Br$_{4}$FeRb$_{2}$ [P$\bar{1}$]; r2SCAN+U+rVV10; mean-field ordering temperature: 2.6 K; Weiss temperature θ$_{W}$: -4.4 K; width of the magnon spectrum: 0.43 meV; maximum spin-wave velocity: 0.38 km s⁻¹; minimum spin-wave velocity: 0.05 km s⁻¹